DFT results

HSE gives CoAuAg2 [R3m] (remark: another spin order may be lower) a net magnetic moment of 1.96 μB per formula unit.
rSCAN gives Mn₂RbCsBr₆ [P6̄m2] (remark: not the ground state) a net magnetic moment of 10.0 μB per formula unit.
r2SCAN+rVV10 predicts that tetraphosphorus pentasulfide (P₄S₅) [P2₁/m] has a net magnetic moment of 0.00 μB per formula unit.
r²SCAN gives Zr₅Ge₃ [P6₃/mcm] a net magnetic moment of 0.00 μB per formula unit.
HSE gives LuOI [R-3m] a net magnetic moment of 0.00 μB per formula unit.
r²SCAN predicts that alpha-bismuth tantalate has a net magnetic moment of 0.00 μB per formula unit.
r²SCAN gives K₂SbO₆P [Pnma] a net magnetic moment of 0.00 μB per formula unit.
r²SCAN predicts that InNi₄Ca [F4̄3m] (remark: the magnetic order is undecided) has a net magnetic moment of 0.63 μB per formula unit.
BEEF-vdW gives NiCo₂CrN [P4/mmm] (remark: another spin order may be lower) a net magnetic moment of 4.87 μB per formula unit.
r²SCAN gives Pd₆HfLa [Fm3̄m] a net magnetic moment of 0.00 μB per formula unit.
GGA-PBE gives NaSiBO₄ [Pc] a net magnetic moment of 0.00 μB per formula unit.
r²SCAN predicts that AlZnIr₂Co₂Ti₂ [P4̄m2] has a net magnetic moment of 0.00 μB per formula unit.
HSE06+D3 predicts that β-mercuric sulfide [F4̄3m] has a net magnetic moment of 0.00 μB per formula unit.
r²SCAN gives RbSbB₂O₆ [Cc] a net magnetic moment of 0.00 μB per formula unit.
DFT-LDA predicts that NbTa₂VSe₈ [Pmmm] (remark: another spin order may be lower) has a net magnetic moment of 0.70 μB per formula unit.
r2SCAN+U gives Ag2NiInF7 [Imma] a net magnetic moment of 0.00 μB per formula unit.
r²SCAN predicts that Mn3Sb2As [Cmcm] has a net magnetic moment of 11.12 μB per formula unit.
r²SCAN predicts that thorium pyrophosphate (ThP₂O₇) [P1] has a net magnetic moment of 0.00 μB per formula unit.
r²SCAN predicts that Ba₃CS [C2/m] (remark: the magnetic order is undecided) has a net magnetic moment of 0.12 μB per formula unit.
r²SCAN gives Fe₃B₂ [P4/mbm] a net magnetic moment of 7.2 μB per formula unit.
HSE predicts that AlAgCo₂ [P6̄m2] (remark: another spin order may be lower) has a net magnetic moment of 3.68 μB per formula unit.
rev-vdW-DF2 predicts that CuDyS₂ [R3̄m] (remark: 4f moments left out) has a net magnetic moment of 0.00 μB per formula unit.
HSE06+D3 gives TlBrF [P4/mbm] a net magnetic moment of 0.00 μB per formula unit.
PBE+U predicts that CrZnCsF₆ [Imma] (remark: another spin order may be lower) has a net magnetic moment of 3.00 μB per formula unit.
r2SCAN+rVV10 predicts that AgCu₄Sc₅ [P4/mmm] has a net magnetic moment of 0.00 μB per formula unit.
r²SCAN gives MgBiO₃ [R3] a net magnetic moment of 0.00 μB per formula unit.
r²SCAN predicts that HgAg₃Pd₄ [Pmmm] has a net magnetic moment of 0.00 μB per formula unit.
GGA-PBEsol predicts that Ru₃PrB₂ [P6/mmm] (remark: other calculations of this phase find no net moment) has a net magnetic moment of 1.27 μB per formula unit.
HSE predicts that wolframite-type nickel molybdate (remark: not the ground state) has a net magnetic moment of 2.00 μB per formula unit.
r²SCAN gives Ba2VO4 [P21/c] a net magnetic moment of 1.00 μB per formula unit.
GGA-PBEsol gives CrRb₂Cl₂Br₂ [I4/mmm] (remark: another spin order may be lower) a net magnetic moment of 4.00 μB per formula unit.
r2SCAN+rVV10 gives In₅CuTe₈ [P4̄2m] a net magnetic moment of 0.00 μB per formula unit.